| compound | space group | system | functional | result |
|---|---|---|---|---|
| LaPt | Cmcm, No. 63 | - | DFT (r2SCAN) | vibrational entropy (50 K) 20.4 J/(mol K); vibrational entropy (100 K) 47.2 J/(mol K); vibrational entropy (200 K) 79.4 J/(mol K); vibrational entropy (298 K) 99.0 J/(mol K); vibrational entropy (600 K) 133.6 J/(mol K); vibrational entropy (1000 K) 159.0 J/(mol K) |
| CrMnB₃ | Cmcm, No. 63 | - | r2SCAN, harmonic, at constant volume | harmonic heat capacity at 298 K by r2SCAN 80.5 J/(mol K) |
| Sc4RuIr3 | Im-3m | - | DFT (PBEsol) | mean linear thermal expansion coefficient at 300 K 7.811 10⁻⁶/K; mean Grüneisen parameter at 300 K 1.744; heat capacity at constant pressure at 300 K 188.96 J/(mol K); entropy at 298.15 K 247.68 J/(mol K) |
| Y₄FeRuCo₂ | Pm, No. 6 | - | PBEsol+DMFT | electronic heat capacity coefficient γ 52.792 mJ/(mol K²) |
| YRuBN | P4/nmm, No. 129 | - | DFT (r2SCAN) | energy above hull 47 meV/atom; cohesive energy 6.46 eV/atom; states at Fermi level 0.34 per eV per atom; unenhanced Sommerfeld coefficient 3.16 mJ/(mol K²); density 7.07 g/cm³ |
| TiIrPtZn | I4̄m2, No. 119 | - | DFT (r2SCAN) | energy above hull 4 meV/atom; cohesive energy 5.59 eV/atom; states at Fermi level 0.31 per eV per atom; unenhanced Sommerfeld coefficient 2.92 mJ/(mol K²); density 14.44 g/cm³; formation energy with spin-orbit coupling -0.831 eV/atom |
| CsCo₂P₂ | I4/mmm, No. 139 | (100) face, 5.5 Å slab | PBEsol+DMFT | electronic heat capacity coefficient γ 14.965 mJ/(mol K²) |
| Ba₂AlBiAs | P2₁/m, No. 11 | - | r2SCAN+rVV10 | energy above hull 108 meV/atom; cohesive energy 3.72 eV/atom; states at Fermi level 0.39 per eV per atom; unenhanced Sommerfeld coefficient 4.55 mJ/(mol K²); density 5.37 g/cm³; formation energy with spin-orbit coupling -0.948 eV/atom |
| Ca₃HfRh₄ | P4/mmm, No. 123 | - | DFT (r2SCAN) | energy above hull 61 meV/atom; cohesive energy 4.82 eV/atom; states at Fermi level 0.40 per eV per atom; unenhanced Sommerfeld coefficient 7.52 mJ/(mol K²); density 7.79 g/cm³; formation energy with spin-orbit coupling -0.524 eV/atom |
| BaMgAg3 | P63/mmc | - | DFT (r2SCAN) | energy above hull 103 meV/atom; cohesive energy 2.63 eV/atom; states at Fermi level 0.44 per eV per atom; unenhanced Sommerfeld coefficient 5.20 mJ/(mol K²); density 6.25 g/cm³ |
| Nb3In | P4/mmm | - | DFT (r2SCAN) | energy above hull 0.0 meV/atom; cohesive energy 5.51 eV/atom; states at Fermi level 0.54 per eV per atom; unenhanced Sommerfeld coefficient 5.12 mJ/(mol K²); density 8.67 g/cm³ |
| TaPd | P4/nmm, No. 129 | - | PBEsol+DMFT | electronic heat capacity coefficient γ 2.322 mJ/(mol K²) |